When CdGaSbTe [R3m] (+0.75% biaxial strain in the (0001) plane) is calculated with SevenNet-0 (machine-learned potential), the softest optical mode frequency at q = 0 (negative if unstable) is 36.46 cm-1.

We ran PBEsol on a neutral O interstitial in FeAg2CuO4 [P2/m] (32-atom cell, chemical potentials of the pure elements) and found that its E_form is 2.1 eV.

We ran r2SCAN on elpasolite Rb2NaAlF6 [Fm-3m] and found that its elastic shear modulus is 30.0 GPa, its elastic modulus is 75.2 GPa, its Poisson ratio (ν) is 0.25, its calculated density is 3.93 g/cm³, its incompressibility K is 50.4 GPa and its universal anisotropy is 0.03.

We ran r²SCAN with HSE06 band edges on a Te-for-Sb substitution in lapieite (CuNiSbS3) and found that its unpaired electron number in the q = +1 state is 0.00 and its unpaired electron number in the q = 0 state is 1.

When the (0001) face of Fe2Pd3CuAl6 [P-3m1] is calculated with r2SCAN, the surface formation energy is 1.5 J/m2.

We ran r2SCAN on ReGaSi [P4/nmm] (at 600 kelvin) and found that its median mean free path of heat-carrying phonons is 14 nm, its median group velocity of heat-carrying phonons is 2.8 km s⁻¹ and its median phonon scattering time for heat-carrying modes is 5.0 ps.

We ran PBEsol on BaAuP [P-6m2] (ε_[0001] = +0.5%, uniaxial) and found that its mean atomic volume is 25 Å³/atom.

We ran r²SCAN with HSE06 band edges on C on O's site in BaAg2O2 [I41/amd] and found that its (3+/2+) level relative to the valence band maximum is 0.74 eV, its (3+/2+) level's depth below the conduction band minimum is 2.32 eV, its (2+/+) level relative to the valence band maximum is 1.10 eV, its (2+/+) level's depth below the conduction band minimum is 1.96 eV, its (+/0) level relative to the valence band maximum is 1.54 eV and its (+/0) level's depth below the conduction band minimum is 1.52 eV.

We ran r²SCAN+U on Li2NiP4O12 [Cc] and found that its net magnetization is 0.1 μB per atom.

When R-3m TlBiS2(10-14) on Fm-3m PbS(110), fit 4 is calculated with r²SCAN+rVV10 with HSE06 band edges, the valence band offset of TlBiS2 with respect to PbS is 0.0171 eV and the conduction band offset of TlBiS2 with respect to PbS is -0.0296 eV.

When Y4CoRh3 [P4/mmm] is calculated with r2SCAN, the resistivity–mean free path product along the worst axis is 26.1 ×10⁻¹⁶ Ω m² and the transport spin polarization Pt is 31 %.

When the (101) face of Ba3AlO5 [I4/mcm] (O termination above Ba) is calculated with r2SCAN, the E_vac − EF is 4.0 eV.